At the PET-MAD-S 1.6+D3(BJ) (machine-learned potential) level, Zn4HgTe5 (Imm2, #44) shows a conventional cell volume of 584.1 Å³ and a number of formula units Z of 2.
According to WC, SrMg3SnN4 (Cm) has a cell volume of 258.8 Å³ and a number of atoms in the cell of 18.